Computed values

r2SCAN+rVV10 run on Ni(100) (Fm-3m)/ZrW2(100) (Fd-3m) finished: interface separation energy = 5.03 J/m^2, minimum atom–atom distance between film and substrate = 2.37 Å, contact potential difference (CPD) = 0.914 eV
r2SCAN run on CuTiSi (space group P-62m) finished: mean local plus induced spin moment per Ti atom = 0.74 μ_B
r2SCAN run on Ca2Cu4SnSb3 (space group P-4m2) finished: ε2^inter(0.5 eV) = 51, ε2^inter(0.75 eV) = 23, ε2^inter(1 eV) = 15, ε2^inter(1.25 eV) = 9.3, ε2^inter(1.5 eV) = 8.3, ε2^inter(2 eV) = 11
r2SCAN+rVV10 with HSE06 band edges run on Sr3TeS2 (space group Immm), interstitial tellurium, in the growth that favours it most finished: energy of formation for net charge +2 with the electron chemical potential at the VBM = 1.94 eV, energy of formation for net charge +1 with the electron chemical potential at the VBM = 1.87 eV
r2SCAN run on Hf4ScSe8 (space group R-3m) finished: electric field gradient Vzz at Sc = 0.74 ×10²¹ V/m², Sc-site field-gradient asymmetry parameter = 0.00, magnitude of the Sc quadrupole coupling constant = 3.92 MHz, highest Sc NQR frequency = 0.841 MHz
r2SCAN+rVV10 run on amorphous Si66Zr23Zn11 oxide (remark: a learned potential made the glass) finished: mean Born effective charge of oxygen = -1.85 e, mean Born effective charge of silicon = 3.40 e, mean Born effective charge of zinc = 2.04 e, mean Born effective charge of zirconium = 4.44 e
r2SCAN run on Cu2Te2Se (space group P-1) finished: E_f = -0.01 eV atom⁻¹
r2SCAN+U run on V2O2F3 (space group P-1) finished: E_f = -2.88 eV atom⁻¹